Simulation summary

PtNi3 (R-3m, no. 166) (shear strain of +4.5% between the [1-100] and [0001] directions) was studied in DFT-PBEsol, where its density of states within about 0.2 eV of the Fermi energy equals 1.597 states/eV per atom, its Fermi velocity averaged over the Fermi surface equals 2.670 10⁵ m/s, its degree of spin polarisation around EF equals -76.54 %, its highest spin magnetic moment among all atomic sites equals 0.738 μB, its energy relative to the unstrained structure equals 7.661 meV per atom and its stress in shear equals 4.660 GPa.
WOBr4 (I4/m) was studied in r2SCAN+rVV10, where its ab-plane hole mass equals 1.5 m_e and its c-axis hole effective mass equals 1.2 m_e.
Mg2CdO3 (P4/nmm, no. 129) was studied in DFT-r2SCAN (remark: without LO-TO splitting), where its maximum zone-center phonon frequency (no LO-TO splitting) equals 672 cm⁻¹.
YZnSbO (P4/nmm) was studied in r2SCAN shifted to the HSE06 gap, where its computed absorption edge offset above Eg equals 1.42 eV, its direct optical absorption onset E_onset at 10 μm⁻¹ equals 2.62 eV, its α at 589 nm (direct transitions only) equals 0.55 per μm and its limiting efficiency of a 0.5-micrometre-thick solar cell based on the direct absorption spectrum equals 5.9 %.
MoSi2-type Ti2Zn was studied in DFT-r2SCAN (remark: without LO-TO splitting), where its maximum zone-center phonon frequency (no LO-TO splitting) equals 288 cm⁻¹.
Within r2SCAN+rVV10, Tl3LaNp2Se6 (C2/m, no. 12) is found to have a μ_La of 0.03 μB and a μ_Np of 3.71 μB.
Within DFT-r2SCAN, Ca2B2O5 (P21/c, no. 14) is found to have an E_f of -3.1 eV per atom. When it is measured, the formation enthalpy is -2734.4 kJ/mol (298 K).
Within DFT-PBEsol, ordered Mg0.5Hg0.5S0.75Se0.25 (R3m, no. 160) is found to have a volume per atom of 25 Å^3/atom.
Within DFT-HSE06, dhcp Pd (P63/mmc) (+1.6% uniaxial strain along [11-20], other dimensions held) (remark: without LO-TO splitting) is found to have a maximum zone-center phonon frequency (no LO-TO splitting) of 217 cm⁻¹.
Within r2SCAN+U+rVV10, InVI2F (P4/mmm, no. 123) is found to have an average Bader volume per In atom of 28.9 Å3, an average Bader volume per V atom of 12.4 Å3, an average Bader volume per I atom of 39.8 Å3 and an average Bader volume per F atom of 15.3 Å3.
Within DFT-r2SCAN, YAgSe2 (P2/m) (on the lattice of YAgS2) is found to have a lowest zone-center optical phonon frequency (negative if imaginary) of 45.50 cm⁻¹, an average ε∞ of 7.722 and a directionally averaged long-wavelength refractive index of 2.779.
Within HSE06+BSE, KGaS2 (C2/c, no. 15) is found to have an electron–hole binding energy of the lowest direct excitonic state of 0.703 eV and an index of refraction n at a wavelength of 589 nm accounting for electron-hole attraction of 2.204.
Within DFT-r2SCAN, Ca2Ni4SiP3 (P4mm, no. 99) is found to have a bulk modulus of 122 GPa.
Within DFT-HSE06, BaMn2Ti2O7 (Imm2) is found to have a computed bandgap energy of 3.0 eV.
Co3FeO8 (Cc) was studied in DFT-HSE06, where its largest unsigned sphere-projected magnetic moment among iron sites equals 3.58 μB, its largest unsigned sphere-projected magnetic moment among cobalt sites equals 1.01 μB and its largest unsigned sphere-projected magnetic moment among oxygen sites equals 0.22 μB.
Ti4MoAl (P4/mmm, no. 123) was studied in r2SCAN+rVV10, where its volume per atom equals 16 Å^3/atom.
Sn3Zn2CdSe3Te3 (P31m, no. 157) was studied in HSE12s, where its computed bandgap energy equals 1.6 eV.
Within DFT-r2SCAN, the (01-12) surface of NaBS2 (R-3c) is found to have a surface energy of 0.2 J/m2.
Within DFT-r2SCAN, Mg6TiO8 (Fm-3m, no. 225) (for T = 600 K) is found to have an upper cut-off frequency enclosing 50% of the integrated spectral thermal conductivity κ(ω) for 100 nm grains of 140 cm⁻¹ and an upper cut-off frequency enclosing 90% of the integrated spectral thermal conductivity κ(ω) for 100 nm grains of 392 cm⁻¹.
Within DFT-r2SCAN, La2CuScS5 (Cmc21, no. 36) is found to have a NN Cu–S separation of 2.27 Å, a NN Sc–S separation of 2.48 Å and a NN La–S separation of 2.88 Å.
Within DFT-r2SCAN, Y2MgN (P63/mmc) is found to have a L* (CIELAB colour) of 78, a CIELAB a* (+ red, − green) of 5, a CIELAB yellow-blue coordinate b* of 9 and a CIELAB chroma C* of 11.
Within r2SCAN+rVV10, RbBaPTe4 (P21/m) is found to have a formation energy relative to the convex hull of 70 meV per atom, a cohesive energy (E_coh) of 3.24 eV per atom, a calculated density of 4.72 g/cm3 and a formation energy per atom including spin-orbit coupling of -0.866 eV per atom.
Sr4Al5Si6 (Cmc21, no. 36) was studied in DFT-r2SCAN, where its orbital-resolved DOS at EF for Sr 4d (eV⁻¹ per Sr atom) equals 0.25, its orbital-resolved DOS at EF for Al 3p (eV⁻¹ per Al atom) equals 0.17 and its orbital-resolved DOS at EF for Si 3p (eV⁻¹ per Si atom) equals 0.19.
Within PET-OMat-S (machine-learned potential), Mn2Fe3Co2 (Cm, no. 8) is found to have a bulk modulus of 164 GPa.
Within r2SCAN+rVV10, YZn(100) (Pm-3m) deposited on InSe(0001) (R3m), coincidence cell 2 is found to have a shortest interatomic distance across the interface of 2.75 Å and an interfacial dipole energy of -1.86 eV.
Within DFT-HSE06, CuHg2BS4 (I-4, no. 82) is found to have a computed smallest direct gap of 1.25 eV, a computed energy gap including spin-orbit interaction of 1.26 eV and a computed Eg^dir (with SOC) of 1.26 eV.
Within r2SCAN+rVV10, La4AuTeSe2 (P2/m) is found to have a NN La–Se separation of 3.02 Å, a NN La–Au separation of 3.08 Å and a NN La–Te separation of 3.19 Å.
Within DFT-HSE06, the (111) surface of half-Heusler HfPdSn (F-43m) (ending in Hf over Pd, from the bulk band edges) is found to have an E_vac − E_VBM of 3.8 eV.
Within DFT-r2SCAN, Mg3CoPd2In3 (P-62m, no. 189) is found to have a Vzz at the In nucleus of -9.35 ×10²¹ V/m², an EFG asymmetry (In) of 0.29, a magnitude of e²qQ/h at the In site of 175 MHz and a highest ν_NQR(In) of 28.9 MHz.
Within DFT-r2SCAN, rhombohedral perovskite LaCuO3 is found to have a reflectance at 589 nm of 43.42 %, an index of refraction at 589 nm of 1.219, an optical extinction coefficient at a wavelength of 589 nm of 1.922, an index of refraction at 193 nm of 1.964 and an optical extinction coefficient at a wavelength of 193 nm of 1.051.
Within r2SCAN+rVV10, CsZrPS5 (P-1, no. 2) is found to have a C11 of 16.6 GPa, a C12 of 6.2 GPa, a C13 of 6.6 GPa, a C22 of 56.1 GPa, a C23 of 9.1 GPa and a C33 of 33.2 GPa.
LaIr2Al2 (P4/nmm, no. 129) was studied in DFT-r2SCAN, where its ρλ along the worst axis equals 24.4 ×10⁻¹⁶ Ω m².